Within DFT (r2SCAN), Sr2CuZn3 [Fmmm] is found to have a g(E_F) of 0.66 per eV per atom.

ScRuIrSn [F-43m] was studied in DFT (r2SCAN), where its g(E_F) equals 0.091 per eV per atom.

Within r2SCAN+rVV10, SrTeSe2 [Pm] is found to have a g(E_F) of 0.19 per eV per atom.

Sc8Ni2Pt [C2/m] was studied in DFT (r2SCAN), where its g(E_F) equals 0.67 per eV per atom.

Within DFT (r2SCAN), RhIrTaO6 [P4_2nm] is found to have a g(E_F) of 0.037 per eV per atom.

Within DFT (r2SCAN), Sr2Mg7 [R-3m] is found to have a g(E_F) of 0.55 per eV per atom.

Ba2CuZn2 [C2/m] was studied in DFT (r2SCAN), where its g(E_F) equals 0.72 per eV per atom.

La2Ir2Al3 [C2/m] was studied in DFT (r2SCAN), where its g(E_F) equals 0.50 per eV per atom.

La4MgAg5 [P4/mmm] was studied in DFT (r2SCAN), where its g(E_F) equals 0.87 per eV per atom.

Within DFT (r2SCAN), Ca3YIn4 [P4/mmm] is found to have a g(E_F) of 0.46 per eV per atom.

Within DFT (r2SCAN), MnFe2AuN [P4/mmm] is found to have a g(E_F) of 0.36 per eV per atom.

Within DFT (r2SCAN), chi-phase Mo5Re24 is found to have a g(E_F) of 0.94 per eV per atom.

Ir6Zn5Ge [Cmmm] was studied in DFT (r2SCAN), where its g(E_F) equals 0.30 per eV per atom.

Within DFT (r2SCAN), orthorhombic Ba2YbCu3O7 is found to have a g(E_F) of 0.20 per eV per atom.

Sc2AgIn [Fm-3m] was studied in DFT (r2SCAN), where its g(E_F) equals 0.61 per eV per atom.

La5Si2Te [I4/mcm] was studied in DFT (r2SCAN), where its g(E_F) equals 0.67 per eV per atom.

Within DFT (r2SCAN), MgAg4Bi [F-43m] is found to have a g(E_F) of 0.40 per eV per atom.

Within DFT (r2SCAN), Pd9Cu2Te [P4/mmm] is found to have a g(E_F) of 1.00 per eV per atom.

WNi6Pt5 [Immm] was studied in DFT (r2SCAN), where its g(E_F) equals 0.88 per eV per atom.

ScMgNiRh [F-43m] was studied in DFT (r2SCAN), where its g(E_F) equals 0.37 per eV per atom.

La2RuGa6 [Fm-3m] was studied in DFT (r2SCAN), where its g(E_F) equals 0.64 per eV per atom.

Within DFT (r2SCAN), Hf2PdCu [P4/mmm] is found to have a g(E_F) of 0.91 per eV per atom.

Within DFT (r2SCAN), Sc3AuGa5 [P-62m] is found to have a g(E_F) of 0.33 per eV per atom.

Co3GeN [Cmcm] was studied in DFT (r2SCAN), where its g(E_F) equals 0.28 per eV per atom.